First-principles data

According to r2SCAN+rVV10 with HSE06 band edges, Zn₃TeSe₂ (Cc, No. 9) has a p-type doping limit above the VBM of -0.40 eV and an n-type doping limit (E_CBM − EF) of 0.11 eV.